DFT results

formula	symmetry	method	remark	result
AlCNi3	Pm-3m	PBEsol	-	unit-cell volume 52.03 Å³; number of atoms in the cell 5
half-Heusler NbCoSb	F-43m	PBEsol	-	unit cell volume (Z = 4) 205.4 Å³
HgLiRbKF6	I-4m2	PBEsol	-	unit-cell volume 296.4 Å³; number of formula units Z 2
TlCrTeO6	P-31c	r2SCAN	-	unit-cell volume (18 atoms) 216.9 Å³
ZrCo4Au	F-43m	r2SCAN	-	unit-cell volume 322.6 Å³; number of atoms in the cell 24; volume per atom 13.44 Å³
ZnAuHf4C2	P-6m2	PET-OMAD-S (machine-learned potential)	-	unit cell volume (Z = 1) 127.5 Å³; volume per atom 15.94 Å³
OsMn2Si	F-43m	OFR2	not the ground state	unit-cell volume (Z = 4) 190.0 Å³
Zn5S4Te	R3m	r²SCAN+D3(BJ)-ATM	-	cell volume (hexagonal axes) 629.8 Å³; number of atoms in the cell 30; volume per atom 20.99 Å³
SrZnCdF6	P312	PBEsol	-	conventional cell volume 137.5 Å³; number of formula units Z 1
GaInCuAuTe2Se2	P1	optB88-vdW	-	cell volume 229.0 Å³; number of formula units Z 1; volume per atom 28.63 Å³
In8Au8Hf7Sc	F-43m	r2SCAN	-	unit cell volume (96 atoms) 2135 Å³
Cu6LuN8	Fm-3m	PBEsol	-	volume of the unit cell 743.7 Å³; number of formula units Z 4